DFT results

monoclinic Mo$_{3}$U$_{2}$Si$_{4}$ (#14) / DFT-r2SCAN / magnetic moment: 4.21 μB per formula unit
orthorhombic InScFeS$_{4}$ (#74) / DFT-PBEsol (remark: another spin order may be lower) / net moment per formula unit: 4.00 μB